First-principles data

Calculations on a (111)-oriented ZnLa2O4 surface in C2/m, monoclinic (outermost layer Zn, subsurface O) with r2SCAN yield a shift of the outer Zn atoms toward the vacuum, relative to the slab midplane of -0.37 Å.